EuBi2 (I41/amd); r²SCAN+rVV10; plasma frequency 3.20 eV; rms Fermi velocity 5.36 ×10⁵ m/s; resistivity times mean free path 28.7 ×10⁻¹⁶ Ω m²; lowest plasma frequency 1.34 eV; highest plasma frequency 3.81 eV; resistivity times mean free path along best axis 21.2 ×10⁻¹⁶ Ω m²
Ca2RuInN (P4/mmm); r²SCAN; plasma frequency 4.53 eV; rms Fermi velocity 7.69 ×10⁵ m/s; resistivity times mean free path 18.7 ×10⁻¹⁶ Ω m²; lowest plasma frequency 4.07 eV; highest plasma frequency 4.75 eV; resistivity times mean free path along best axis 17.3 ×10⁻¹⁶ Ω m²
Ru2Si (Pnma); r²SCAN; plasma frequency 3.62 eV; rms Fermi velocity 3.01 ×10⁵ m/s; resistivity times mean free path 12.5 ×10⁻¹⁶ Ω m²; lowest plasma frequency 2.94 eV; highest plasma frequency 4.44 eV; resistivity times mean free path along best axis 9.12 ×10⁻¹⁶ Ω m²
Ca2Ni4Ge3Sb (P-4m2); r²SCAN; plasma frequency 4.51 eV; rms Fermi velocity 5.14 ×10⁵ m/s; resistivity times mean free path 12.9 ×10⁻¹⁶ Ω m²; lowest plasma frequency 2.45 eV; highest plasma frequency 5.25 eV; resistivity times mean free path along best axis 9.47 ×10⁻¹⁶ Ω m²
MgAuZn2 (Pmmn); r²SCAN; plasma frequency 6.72 eV; rms Fermi velocity 11.6 ×10⁵ m/s; resistivity times mean free path 13.2 ×10⁻¹⁶ Ω m²; lowest plasma frequency 5.75 eV; highest plasma frequency 7.67 eV; resistivity times mean free path along best axis 10.8 ×10⁻¹⁶ Ω m²
YSc2Se4 (P2/m); r²SCAN; plasma frequency 3.35 eV; rms Fermi velocity 6.01 ×10⁵ m/s; resistivity times mean free path 26.8 ×10⁻¹⁶ Ω m²; lowest plasma frequency 2.93 eV; highest plasma frequency 3.62 eV; resistivity times mean free path along best axis 24.2 ×10⁻¹⁶ Ω m²
ScMn3C2 (Amm2); r²SCAN; plasma frequency 2.97 eV; rms Fermi velocity 2.75 ×10⁵ m/s; resistivity times mean free path 15.8 ×10⁻¹⁶ Ω m²; lowest plasma frequency 2.40 eV; highest plasma frequency 3.35 eV; resistivity times mean free path along best axis 13.0 ×10⁻¹⁶ Ω m²
UCoGe (P63/mmc); r²SCAN; plasma frequency 1.25 eV; rms Fermi velocity 1.48 ×10⁵ m/s; resistivity times mean free path 50.0 ×10⁻¹⁶ Ω m²; lowest plasma frequency 1.13 eV; highest plasma frequency 1.31 eV; resistivity times mean free path along best axis 46.6 ×10⁻¹⁶ Ω m²
LaZn (Pnma); r²SCAN; plasma frequency 2.51 eV; rms Fermi velocity 3.37 ×10⁵ m/s; resistivity times mean free path 28.9 ×10⁻¹⁶ Ω m²; lowest plasma frequency 2.27 eV; highest plasma frequency 2.87 eV; resistivity times mean free path along best axis 25.6 ×10⁻¹⁶ Ω m²
Ca5Ag2Ga (I4/mcm); r²SCAN; plasma frequency 2.57 eV; rms Fermi velocity 3.42 ×10⁵ m/s; resistivity times mean free path 27.1 ×10⁻¹⁶ Ω m²; lowest plasma frequency 2.55 eV; highest plasma frequency 2.58 eV; resistivity times mean free path along best axis 26.3 ×10⁻¹⁶ Ω m²
ZrRu4Ga3 (R-3m); r²SCAN; plasma frequency 4.20 eV; rms Fermi velocity 3.70 ×10⁵ m/s; resistivity times mean free path 11.6 ×10⁻¹⁶ Ω m²; lowest plasma frequency 3.95 eV; highest plasma frequency 4.32 eV; resistivity times mean free path along best axis 10.8 ×10⁻¹⁶ Ω m²
Cu3O2(AsF6) (C2/m); r²SCAN+U+rVV10; plasma frequency 0.47 eV; rms Fermi velocity 1.76 ×10⁵ m/s; resistivity times mean free path 488 ×10⁻¹⁶ Ω m²; lowest plasma frequency 0.17 eV; highest plasma frequency 0.64 eV; resistivity times mean free path along best axis 277 ×10⁻¹⁶ Ω m²
Sc6Co5Ga (Immm); r²SCAN; plasma frequency 3.49 eV; rms Fermi velocity 4.37 ×10⁵ m/s; resistivity times mean free path 19.8 ×10⁻¹⁶ Ω m²; lowest plasma frequency 2.63 eV; highest plasma frequency 3.93 eV; resistivity times mean free path along best axis 15.7 ×10⁻¹⁶ Ω m²
RhIr (I41/amd); r²SCAN; plasma frequency 8.62 eV; rms Fermi velocity 6.19 ×10⁵ m/s; resistivity times mean free path 4.37 ×10⁻¹⁶ Ω m²; lowest plasma frequency 7.92 eV; highest plasma frequency 8.95 eV; resistivity times mean free path along best axis 4.14 ×10⁻¹⁶ Ω m²
Mn2Pd5Pt (Pbam); r²SCAN; plasma frequency 5.47 eV; rms Fermi velocity 4.44 ×10⁵ m/s; resistivity times mean free path 8.89 ×10⁻¹⁶ Ω m²; lowest plasma frequency 5.40 eV; highest plasma frequency 5.53 eV; resistivity times mean free path along best axis 8.55 ×10⁻¹⁶ Ω m²
Zr6PtSn2 (P-62m); r²SCAN; plasma frequency 3.64 eV; rms Fermi velocity 3.83 ×10⁵ m/s; resistivity times mean free path 14.5 ×10⁻¹⁶ Ω m²; lowest plasma frequency 2.18 eV; highest plasma frequency 5.50 eV; resistivity times mean free path along best axis 6.53 ×10⁻¹⁶ Ω m²